Calculated properties

| Formula | Symmetry | Method | Result |
|---|---|---|---|
| MoGeO₄ | P4̄2₁m | MACE-MPA-0 (machine-learned potential) | unit-cell volume (12 atoms) 132.1 Å³; volume per atom 11.01 Å³ |
| cubic CaGeO3 perovskite | Pm-3m | optB88-vdW | cell volume V (5 atoms) 53.77 Å³ |